First-principles data

compound & symmetry & theory & remark & result \\
\hline
AsBi & C2/m & SevenNet-0 (machine-learned potential) & - & cell volume (Z = 4) 229.8 Å³ \\
rock-salt GeS & Fm-3m & MACE-MPA-0 (machine-learned potential) & - & conventional cell volume (8 atoms) 162.5 Å³; volume per atom 20.31 Å³ \\
antifluorite dipotassium selenide & Fm$\bar{3}$m, #225 & LDA & - & unit cell volume 410.0 Å³; number of formula units Z 4; volume per atom 34.16 Å³ \\
ordered Nb$_2$MoSi$_{1.5}$Ge$_{0.5}$ & Amm2, #38 & PET-OMat-S (machine-learned potential) & - & volume of the conventional unit cell 315.9 Å³; number of atoms in the cell 20 \\
Zr3In & P63/mmc & HSE03 & - & unit-cell volume (Z = 2) 179.5 Å³ \\
ScRuNi$_2$O$_6$ & R3, #146 & PET-OMat-S (machine-learned potential) & not the ground state & conventional cell volume (hexagonal axes, 30 atoms) 326.3 Å³; volume per atom 10.88 Å³ \\
ScMo$_2$B$_6$ & P6/mmm, #191 & r²SCAN+rVV10 & - & conventional cell volume (Z = 2) 160.9 Å³; volume per atom 8.938 Å³ \\
10H-SiC & P3m1 & r2SCAN & - & unit cell volume 206.6 Å³; number of formula units Z 10; volume per atom 10.33 Å³ \\
zinc-blende ZnS & F$\bar{4}$3m, #216 & WC & - & unit cell volume (Z = 4) 156.8 Å³ \\
NiAg6 & I4/mmm & PET-OMat-S (machine-learned potential) & - & cell volume V 234.3 Å³; number of atoms in the cell 14 \\
CoF3 & C2/c & HSE06 & - & volume of the conventional unit cell (Z = 4) 207.2 Å³; volume per atom 12.95 Å³ \\
La$_3$LuBiSb$_3$ & Amm2, #38 & PET-OMat-S (machine-learned potential) & - & unit-cell volume (Z = 2) 542.3 Å³ \\
Ba$_2$CaZrH$_2$O$_4$ & P4/mbm, #127 & r2SCAN & - & cell volume (20 atoms) 312.4 Å³; volume per atom 15.62 Å³ \\
Ag$_6$InSn & P4/mmm, #123 & MACE-MPA-0 (machine-learned potential) & - & cell volume V (8 atoms) 154.2 Å³; volume per atom 19.27 Å³ \\
KIrS2 & R-3m & r2SCAN & - & volume of the unit cell (hexagonal axes) 287.1 Å³; number of atoms in the cell 12 \\
Pb3Mn5S8 & P3m1 & r2SCAN & not the ground state & conventional cell volume (16 atoms) 420.8 Å³ \\
NaNbO$_2$ & P6$_3$/mmc, #194 & r²SCAN+rVV10 & - & volume of the conventional unit cell (Z = 2) 87.84 Å³; volume per atom 10.98 Å³ \\
RbKFe$_2$O$_4$ & I$\bar{4}$, #82 & r2SCAN & - & unit cell volume 259.4 Å³; number of formula units Z 2 \\
CrTcOF$_5$·4H$_2$O & P2$_1$, #4 & r²SCAN+U+rVV10 & - & cell volume V (40 atoms) 343.6 Å³ \\
Cd$_6$S$_5$Se & P$\bar{3}$m1, #164 & MACE-MPA-0 (machine-learned potential) & - & cell volume V (Z = 1) 255.8 Å³ \\
RbKTl$_2$Cl$_4$ & P2/m, #10 & mBEEF & - & cell volume V 278.5 Å³; number of formula units Z 1; volume per atom 34.81 Å³ \\
Pb$_2$HfTiO$_6$ & R3m, #160 & PBE & - & volume of the conventional unit cell (hexagonal axes) 409.0 Å³; number of formula units Z 3 \\
UIr2Be2 & I4/mmm & r2SCAN & - & volume of the unit cell (10 atoms) 146.5 Å³ \\
Li$_2$IrTlH$_6$ & P$\bar{3}$1m, #162 & r²SCAN+rVV10 & - & unit-cell volume 132.5 Å³; number of atoms in the cell 10 \\
Ir3Bi2S2 & R-3m & r2SCAN & - & cell volume (hexagonal axes, Z = 3) 416.6 Å³ \\
chalcopyrite copper thiogallate & - & HSE06+D3 & - & conventional cell volume 291.0 Å³; number of atoms in the cell 16; volume per atom 18.19 Å³ \\
Mn$_2$Fe$_4$O$_9$ & C2/c, #15 & r²SCAN+U & - & volume of the conventional unit cell (60 atoms) 610.2 Å³; volume per atom 10.17 Å³ \\
HgPbSe & P3m1 & LDA & - & cell volume 78.21 Å³; number of formula units Z 1 \\
AgNiAsCl & R3m, #160 & PBE+rVV10L & - & unit cell volume (hexagonal axes) 218.2 Å³; number of atoms in the cell 12 \\
ordered Zr$_{1.5}$Ti$_{1.5}$W$_2$Se$_3$S$_7$ & P3, #143 & r²SCAN+rVV10 & - & volume of the unit cell 641.4 Å³; number of atoms in the cell 30 \\
ordered In$_{0.2}$Al$_{0.8}$N & Imm2, #44 & PBEsol & - & unit cell volume (20 atoms) 226.6 Å³ \\
Sc$_2$Ag & I4/mmm, #139 & MS1 & - & unit cell volume (6 atoms) 133.3 Å³; volume per atom 22.21 Å³ \\